Calculated properties

GGA-PBEsol gives zirconium sulfide (ZrS2) in P2_1/c a cell volume V (Z = 4) of 238.4 Å³.

SevenNet-l3i5 (machine-learned potential) predicts that intermetallic Ni2PtAg5 in Cmmm has a unit cell volume (16 atoms) of 255.0 Å³.

WC gives Ca2MgS3 in P-3m1 a unit cell volume of 124.8 Å³ and a number of formula units Z of 1.

r²SCAN predicts that AgAuF6 in P312 has a volume of the unit cell of 117.4 Å³ and a number of formula units Z of 1.

rVV10 predicts that InTeI in P-1 has a unit cell volume of 236.2 Å³ and a number of atoms in the cell of 6.

HSE predicts that double perovskite Cs2NaLuBr6 has a cell volume V of 1470 Å³ and a number of formula units Z of 4.

r²SCAN gives calcium gold antimonide (Ca4AuSb3) in Pnma a cell volume of 954.2 Å³ and a number of atoms in the cell of 32.

r²SCAN gives Pt2Si in I4/mmm a cell volume V (6 atoms) of 93.00 Å³ and a volume per atom of 15.50 Å³.